Q: What does HSE06 hybrid DFT give for ClSb2Te (R-3m)?
A: The calculated least direct gap is 0.15 eV.

Task: estimate the HSE06 hybrid DFT result for K3LaAc2S6 (C2/m).
Answer: calculated least direct gap 3.77 eV, calculated band gap with spin-orbit coupling 3.59 eV and calculated least direct gap with spin-orbit coupling 3.72 eV